Computed values

Within r2SCAN, BaFe2Al9 (P6/mmm) is found to have a n(Ba 5p) per atom summed over filled states of 5.9, a mean energy of the filled barium 5p states measured from the Fermi level of -13.70 eV, a n(Fe 3d) per atom summed over filled states of 7.2, a mean energy of the filled iron 3d states measured from the Fermi level of -1.74 eV, a n(Al 3p) per atom summed over filled states of 2.2 and a mean energy of the filled aluminum 3p states measured from the Fermi level of -3.30 eV.
Within r2SCAN, NaTaS2 (P63/mmc) is found to have a n(Ta 5d) per atom summed over filled states of 4.0, a n(S 3p) per atom summed over filled states of 4.7 and a normalized first moment of the occupied S 3p projected density of states about the VBM of -4.79 eV.
MgIrB4 (Pbam) was studied in r2SCAN, where its n(Ir 5d) per atom summed over filled states equals 7.7, its mean energy of the filled iridium 5d states measured from the Fermi level equals -4.47 eV, its n(B 2p) per atom summed over filled states equals 2.7 and its mean energy of the filled boron 2p states measured from the Fermi level equals -5.46 eV.
ZrTaO4 (P2_1/c) was studied in r2SCAN, where its n(Zr 4d) per atom summed over filled states equals 1.8, its mean energy of the filled zirconium 4d states measured from the Fermi level equals -6.65 eV, its n(Ta 5d) per atom summed over filled states equals 2.5, its mean energy of the filled tantalum 5d states measured from the Fermi level equals -6.47 eV, its n(O 2p) per atom summed over filled states equals 4.9 and its mean energy of the filled oxygen 2p states measured from the Fermi level equals -6.63 eV.
VRuRhGa (P4mm) was studied in r2SCAN, where its n(Ga 4s) per atom summed over filled states equals 1.0, its mean energy of the filled gallium 4s states measured from the Fermi level equals -8.07 eV, its n(Ga 4p) per atom summed over filled states equals 2.2 and its mean energy of the filled gallium 4p states measured from the Fermi level equals -4.49 eV.
Within r2SCAN+rVV10, Cs4AuICl2 (I4/mmm) is found to have a n(Cl 3p) per atom summed over filled states of 5.8 and a normalized first moment of the occupied Cl 3p projected density of states about the VBM of -1.58 eV.
C36H24Cl4N2O8 (P-1) was studied in r2SCAN+rVV10, where its n(C 2p) per atom summed over filled states equals 2.6, its normalized first moment of the occupied C 2p projected density of states about the VBM equals -5.22 eV, its n(H 1s) per atom summed over filled states equals 0.7, its normalized first moment of the occupied H 1s projected density of states about the VBM equals -6.41 eV, its n(O 2p) per atom summed over filled states equals 4.7 and its normalized first moment of the occupied O 2p projected density of states about the VBM equals -3.48 eV.
Zn2CrWO6 (P21/c) was studied in r2SCAN+U, where its n(O 2p) per atom summed over filled states equals 5.1 and its normalized first moment of the occupied O 2p projected density of states about the VBM equals -4.54 eV.
V4O9 (Pnma) was studied in r2SCAN+U, where its n(V 3d) per atom summed over filled states equals 2.9, its mean energy of the filled vanadium 3d states measured from the Fermi level equals -4.69 eV, its n(O 2p) per atom summed over filled states equals 4.8 and its mean energy of the filled oxygen 2p states measured from the Fermi level equals -4.43 eV.
Within r2SCAN+rVV10, C10H14O4Pd (P2_1/c) is found to have a n(Pd 4d) per atom summed over filled states of 8.6, a normalized first moment of the occupied Pd 4d projected density of states about the VBM of -1.74 eV, a n(H 1s) per atom summed over filled states of 0.6, a normalized first moment of the occupied H 1s projected density of states about the VBM of -5.48 eV, a n(C 2p) per atom summed over filled states of 2.7 and a normalized first moment of the occupied C 2p projected density of states about the VBM of -5.37 eV.
Within r2SCAN+rVV10, La4Sb2N (I4/mmm) is found to have a n(La 5d) per atom summed over filled states of 1.9, a mean energy of the filled lanthanum 5d states measured from the Fermi level of -2.25 eV, a n(La 4f) per atom summed over filled states of 0.2, a mean energy of the filled lanthanum 4f states measured from the Fermi level of -2.01 eV, a n(Sb 5s) per atom summed over filled states of 1.5 and a mean energy of the filled antimony 5s states measured from the Fermi level of -9.42 eV.
AgCrSe2 (R-3m) was studied in r2SCAN, where its n(Ag 4d) per atom summed over filled states equals 9.8, its normalized first moment of the occupied Ag 4d projected density of states about the VBM equals -4.04 eV, its n(Cr 3d) per atom summed over filled states equals 4.7, its normalized first moment of the occupied Cr 3d projected density of states about the VBM equals -2.34 eV, its n(Se 4p) per atom summed over filled states equals 4.7 and its normalized first moment of the occupied Se 4p projected density of states about the VBM equals -3.10 eV.
Within r2SCAN+U, Cu4MgGa2Al2O4(AsO4)4 (P1) is found to have a n(Cu 3d) per atom summed over filled states of 9.5, a mean energy of the filled copper 3d states measured from the Fermi level of -3.28 eV, a n(Ga 4s) per atom summed over filled states of 0.5, a mean energy of the filled gallium 4s states measured from the Fermi level of -8.44 eV, a n(Ga 4p) per atom summed over filled states of 0.8 and a mean energy of the filled gallium 4p states measured from the Fermi level of -6.18 eV.
Within r2SCAN, LaRhGa6 (P4/mmm) is found to have a n(La 5d) per atom summed over filled states of 2.1, a mean energy of the filled lanthanum 5d states measured from the Fermi level of -2.66 eV, a n(La 4f) per atom summed over filled states of 0.2, a mean energy of the filled lanthanum 4f states measured from the Fermi level of -1.38 eV, a n(Rh 4d) per atom summed over filled states of 8.4 and a mean energy of the filled rhodium 4d states measured from the Fermi level of -2.72 eV.
Within r2SCAN, Sc6MgIn (P4/mmm) is found to have a n(Sc 3d) per atom summed over filled states of 1.9, a mean energy of the filled scandium 3d states measured from the Fermi level of -0.89 eV, a n(In 5s) per atom summed over filled states of 1.3, a mean energy of the filled indium 5s states measured from the Fermi level of -5.80 eV, a n(In 5p) per atom summed over filled states of 3.0 and a mean energy of the filled indium 5p states measured from the Fermi level of -1.86 eV.
Within r2SCAN, La2YbPdPt2Sn3 (Amm2) is found to have a n(La 5d) per atom summed over filled states of 2.2, a mean energy of the filled lanthanum 5d states measured from the Fermi level of -2.68 eV, a n(La 4f) per atom summed over filled states of 0.2, a mean energy of the filled lanthanum 4f states measured from the Fermi level of -2.06 eV, a n(Yb 5d) per atom summed over filled states of 1.9 and a mean energy of the filled ytterbium 5d states measured from the Fermi level of -3.44 eV.
LaZn2GaGe (P4/nmm) was studied in r2SCAN, where its n(Ga 4s) per atom summed over filled states equals 1.3, its mean energy of the filled gallium 4s states measured from the Fermi level equals -6.61 eV, its n(Ga 4p) per atom summed over filled states equals 2.6, its mean energy of the filled gallium 4p states measured from the Fermi level equals -3.23 eV, its n(Ge 4s) per atom summed over filled states equals 1.5 and its mean energy of the filled germanium 4s states measured from the Fermi level equals -9.24 eV.
Within r2SCAN, MgAl2O4 (Cm) is found to have a n(Al 3p) per atom summed over filled states of 0.7, a normalized first moment of the occupied Al 3p projected density of states about the VBM of -3.75 eV, a n(O 2p) per atom summed over filled states of 5.3 and a normalized first moment of the occupied O 2p projected density of states about the VBM of -2.53 eV.
Within r2SCAN, Ti6RuGa3 (P21/m) is found to have a n(Ti 3d) per atom summed over filled states of 2.9, a mean energy of the filled titanium 3d states measured from the Fermi level of -1.59 eV, a n(Ru 4d) per atom summed over filled states of 7.3, a mean energy of the filled ruthenium 4d states measured from the Fermi level of -3.00 eV, a n(Ga 4s) per atom summed over filled states of 1.2 and a mean energy of the filled gallium 4s states measured from the Fermi level of -6.97 eV.
Mn8O13F3 (P1) was studied in r2SCAN+U, where its n(Mn 3d) per atom summed over filled states equals 4.8, its mean energy of the filled manganese 3d states measured from the Fermi level equals -4.49 eV, its n(O 2p) per atom summed over filled states equals 4.9, its mean energy of the filled oxygen 2p states measured from the Fermi level equals -3.68 eV, its n(F 2p) per atom summed over filled states equals 5.6 and its mean energy of the filled fluorine 2p states measured from the Fermi level equals -5.80 eV.
Within r2SCAN, PdAg2Au2 (P-1) is found to have a n(Pd 4d) per atom summed over filled states of 9.5, a mean energy of the filled palladium 4d states measured from the Fermi level of -2.15 eV, a n(Ag 4d) per atom summed over filled states of 9.9, a mean energy of the filled silver 4d states measured from the Fermi level of -4.51 eV, a n(Au 5d) per atom summed over filled states of 9.8 and a mean energy of the filled gold 5d states measured from the Fermi level of -4.21 eV.
Within r2SCAN+U+rVV10, Cs2CrBr6 (Fm-3m) is found to have a n(Cs 5p) per atom summed over filled states of 6.0, a mean energy of the filled cesium 5p states measured from the Fermi level of -6.30 eV, a n(Cr 3d) per atom summed over filled states of 4.5, a mean energy of the filled chromium 3d states measured from the Fermi level of -1.77 eV, a n(Br 4p) per atom summed over filled states of 5.4 and a mean energy of the filled bromine 4p states measured from the Fermi level of -1.27 eV.
Within r2SCAN, Ba4CoI2O12 (R-3m) is found to have a n(Ba 5p) per atom summed over filled states of 5.9, a normalized first moment of the occupied Ba 5p projected density of states about the VBM of -11.09 eV, a n(Co 3d) per atom summed over filled states of 7.2, a normalized first moment of the occupied Co 3d projected density of states about the VBM of -2.22 eV, a n(I 5p) per atom summed over filled states of 1.4 and a normalized first moment of the occupied I 5p projected density of states about the VBM of -6.77 eV.
Within r2SCAN, LaGeO3Cl (C2/m) is found to have a n(Ge 4p) per atom summed over filled states of 0.9, a normalized first moment of the occupied Ge 4p projected density of states about the VBM of -3.67 eV, a n(O 2p) per atom summed over filled states of 4.9, a normalized first moment of the occupied O 2p projected density of states about the VBM of -1.72 eV, a n(Cl 3p) per atom summed over filled states of 5.4 and a normalized first moment of the occupied Cl 3p projected density of states about the VBM of -1.90 eV.